{"compound": "germanium-silicon-tellurium-selenium glass (21 at.% Ge, 9 at.% Si, 24.5 at.% Te and 45.5 at.% Se)", "method": "r²SCAN+D3", "remark": "a learned potential made the glass", "formation energy E_f [eV atom⁻¹]": -0.149}
{"compound": "Al17.2Ta10.3Si6.9O65.5 glass", "method": "DFT-r2SCAN", "remark": "a learned potential made the glass", "formation energy E_f [eV atom⁻¹]": -3.015}
{"compound": "amorphous Si79Al21 oxynitride with 34% N", "method": "DFT-r2SCAN", "remark": "a learned potential made the glass", "formation energy E_f [eV atom⁻¹]": -2.210}
{"compound": "amorphous Al₀.₅₂La₀.₂₉Ta₀.₁Si₀.₀₉O₁.₆₄₅", "method": "DFT-r2SCAN", "remark": "a learned potential made the glass", "formation energy E_f [eV atom⁻¹]": -3.298}
{"compound": "germanium-antimony-tellurium glass (35 at.% Ge, 20 at.% Sb and 45 at.% Te)", "method": "r²SCAN+D3", "remark": "a learned potential made the glass", "formation energy E_f [eV atom⁻¹]": 0.056}
{"compound": "germanium-silicon-antimony-tellurium glass (10 at.% Ge, 10 at.% Si, 23 at.% Sb and 57 at.% Te)", "method": "r²SCAN+D3", "remark": "a learned potential made the glass", "formation energy E_f [eV atom⁻¹]": 0.018}